Sr₃Ag₂ (310) surface (P4/mbm) / r²SCAN (remark: on (310), with the saddle 0.30 eV below the gas) / barrier to splitting gaseous N2 in r2SCAN: 0.00 eV